Simulation summary

At the GGA-PBE level, ordered TiSi0.5Ge1.5 (space group No. 156) shows a unit cell volume (6 atoms) of 144.8 Å³ and a volume per atom of 24.14 Å³.
At the MS-B86bl level, BaMg2Zn2 (space group No. 139) shows a unit cell volume (10 atoms) of 265.9 Å³.
According to vdW-DF-cx, PtSnBr6 (space group No. 148) has a volume of the unit cell (hexagonal axes) of 688.6 Å³, a number of formula units Z of 3 and a volume per atom of 28.69 Å³.
At the r2SCAN meta-GGA level, TaIr7 (space group Fm-3m) shows a cell volume of 464.6 Å³, a number of formula units Z of 4 and a volume per atom of 14.52 Å³.
According to GGA-PBEsol, Bi4As2Se3S (space group No. 8) has a cell volume of 526.7 Å³, a number of formula units Z of 2 and a volume per atom of 26.34 Å³.
According to PBEsol+D3(BJ), Ag2ZnGeSe4 (space group No. 82) has a unit cell volume of 374.8 Å³, a number of formula units Z of 2 and a volume per atom of 23.43 Å³.
According to r²SCAN+U, K3TiCl3F3 (space group No. 35) has a volume of the unit cell (20 atoms) of 450.4 Å³ and a volume per atom of 22.52 Å³.
At the SevenNet-l3i5 (machine-learned potential) level, Nb2Co3Cu (space group No. 166) shows a volume of the conventional unit cell (hexagonal axes) of 237.0 Å³ and a number of formula units Z of 3.
According to r²SCAN+rVV10, CsTcHCl6 (space group No. 8) has a volume of the conventional unit cell (Z = 2) of 499.3 Å³.
At the rev-vdW-DF2 level, W3NbS5Se3 (space group No. 156) shows a cell volume V of 230.6 Å³, a number of formula units Z of 1 and a volume per atom of 19.22 Å³.
According to r²SCAN+rVV10, Fr2PaI6 (space group No. 225) has a conventional cell volume of 1696 Å³, a number of atoms in the cell of 36 and a volume per atom of 47.11 Å³.
At the PET-OMAD-S (machine-learned potential) level, ZrAlC2 (space group No. 123) shows a cell volume V (Z = 1) of 46.01 Å³.
According to PET-OMAD-S (machine-learned potential), Pb2CdSnS4 (space group No. 166) has a conventional cell volume (hexagonal axes, 24 atoms) of 565.5 Å³.
At the r2SCAN meta-GGA level, Sr2CuF6 (space group P21) shows a unit cell volume of 271.3 Å³ and a number of atoms in the cell of 18.
At the EAM (force field) level, dhcp Al (space group No. 194) shows a unit-cell volume (4 atoms) of 67.28 Å³ and a volume per atom of 16.82 Å³.
According to PET-MAD-S 1.6+D3(BJ) (machine-learned potential), Al2In2GaAs5 (space group No. 6) has a volume of the conventional unit cell of 492.1 Å³, a number of formula units Z of 2 and a volume per atom of 24.61 Å³.